Computed values

iron nickel sulfide FeNi3S4 in P-43m, #215, +1% biaxial strain in the (001) plane
functional: PBEsol+DMFT
electronic heat capacity coefficient γ: 27.400 mJ/(mol K²)

Ba-Ca-Ni compound BaCaNi in P2_1/m, #11
functional: PBEsol+DMFT
electronic heat capacity coefficient γ: 3.891 mJ/(mol K²)

TiCoPdIn in P4/nmm
functional: PBEsol+DMFT
electronic heat capacity coefficient γ: 16.128 mJ/(mol K²)

L21 HfNi2Ga
functional: PBEsol+DMFT
electronic heat capacity coefficient γ: 8.016 mJ/(mol K²)

Co-Fe compound CoFe in P-6m2, #187
functional: PBEsol+DMFT
electronic heat capacity coefficient γ: 13.678 mJ/(mol K²)

tungsten vanadium carbide W3VC4 in Cmm2, #35
functional: PBEsol+DMFT
electronic heat capacity coefficient γ: 8.344 mJ/(mol K²)

Co-Sn compound Co7Sn3 in C2/m, #12
functional: PBEsol+DMFT
electronic heat capacity coefficient γ: 124.7 mJ/(mol K²)

zirconium ruthenium nickel silicide Zr2Ru3NiSi3 in Amm2, #38
functional: PBEsol+DMFT
electronic heat capacity coefficient γ: 14.373 mJ/(mol K²)

hafnium chromium zinc nitride Hf7CrZn4N4 in Cm, #8
functional: PBEsol+DMFT
electronic heat capacity coefficient γ: 38.58 mJ/(mol K²)

V-Au compound VAu in P2_1/m, #11
functional: PBEsol+DMFT
electronic heat capacity coefficient γ: 5.228 mJ/(mol K²)

ordered Hf0.8Ti0.2Zn (101) surface in P4/mmm, #123, 9.5 Å film
functional: PBEsol+DMFT
electronic heat capacity coefficient γ: 7.408 mJ/(mol K²)

NbMoSeTe3 in P3m1, #156, +3% biaxial strain in the (0001) plane
functional: PBEsol+DMFT
electronic heat capacity coefficient γ: 12.066 mJ/(mol K²)

Hf-Co-Sn compound Hf2CoSn in P2_1/m, #11, (100) slab, 16.3 Å film
functional: PBEsol+DMFT
electronic heat capacity coefficient γ: 8.424 mJ/(mol K²)

Zr-Hf-Mo compound ZrHf2Mo in P4/mmm, #123
functional: PBEsol+DMFT
electronic heat capacity coefficient γ: 15.748 mJ/(mol K²)

Ru-Rh-Ni compound Ru4RhNi3 in Imm2, #44
functional: PBEsol+DMFT
electronic heat capacity coefficient γ: 30.656 mJ/(mol K²)

W-Co compound W5Co in Cmmm, #65
functional: PBEsol+DMFT
electronic heat capacity coefficient γ: 40.776 mJ/(mol K²)

Ru-Co-Al compound Ru2CoAl2 in I4/mmm, #139, (001) slab, 21.1 Å film
functional: PBEsol+DMFT
electronic heat capacity coefficient γ: 65.65 mJ/(mol K²)

ordered Mn3Si1.5Ge0.5 in R3m, #160, at 6 GPa
functional: PBEsol+DMFT
electronic heat capacity coefficient γ: 44.085 mJ/(mol K²)

titanium palladium silicide Ti2PdSi2 in P4/mbm, #127
functional: PBEsol+DMFT
electronic heat capacity coefficient γ: 7.135 mJ/(mol K²)

Heusler VCo2Al
functional: PBEsol+DMFT
electronic heat capacity coefficient γ: 39.024 mJ/(mol K²)

strontium copper oxide Sr3Cu2O5 in Immm, #71
functional: PBEsol+DMFT
remark: doubtful: the run may have ended in a false, metastable or unconverged electronic or spin state
electronic heat capacity coefficient γ: 22.23 mJ/(mol K²)

titanium aluminum nitride Ti3AlN2 in P6_3/mmc, #194
functional: PBEsol+DMFT
electronic heat capacity coefficient γ: 10.392 mJ/(mol K²)

Y-Mn-Ga compound YMn3Ga9 in C2/m, #12
functional: PBEsol+DMFT
electronic heat capacity coefficient γ: 61.79 mJ/(mol K²)

Ta4TiPt3 in Cmmm
functional: PBEsol+DMFT
electronic heat capacity coefficient γ: 14.208 mJ/(mol K²)